DFT results

Formula & Symmetry & Functional & Result \\
\hline
Li2S4SnSr & I-42m, #121 & r2SCAN & cell volume (Z = 2) 358.6 Å³ \\
CaGa4MgPt2 & Amm2, #38 & r2SCAN & cell volume V 286.6 Å³; number of formula units Z 2 \\
Co2Sn4Y3 & P-6, #174 & r2SCAN+rVV10 & unit cell volume 191.4 Å³; number of atoms in the cell 9; volume per atom 21.26 Å³ \\
AgPd2Zn & Fm-3m, #225 & MACE-MPA-0 (machine-learned potential) & conventional cell volume (16 atoms) 250.7 Å³ \\
Cs2Sb2Ti & Ibam, #72 & r2SCAN+rVV10 & volume of the conventional unit cell (20 atoms) 874.2 Å³ \\
Pb3STe2 & P-3m1, #164 & PET-MAD-S 1.6 (machine-learned potential) & unit cell volume 193.0 Å³; number of atoms in the cell 6; volume per atom 32.16 Å³ \\
AgGeMg & P4/nmm, #129 & r2SCAN+rVV10 & unit cell volume 112.0 Å³; number of formula units Z 2 \\
MoNV & P4/nmm, #129 & r2SCAN & unit cell volume 66.06 Å³; number of formula units Z 2 \\
BaHInSn & P3m1, #156 & r2SCAN & cell volume V (4 atoms) 107.3 Å³ \\
O2SrZn & Pnma, #62 & r2SCAN & unit cell volume (Z = 4) 220.3 Å³; volume per atom 13.77 Å³ \\
MnPTi & Pnma, #62 & PBE & unit cell volume (12 atoms) 153.7 Å³; volume per atom 12.81 Å³ \\
CuIr3Zn4 & Cmmm, #65 & SevenNet-0 (machine-learned potential) & volume of the unit cell (16 atoms) 222.5 Å³ \\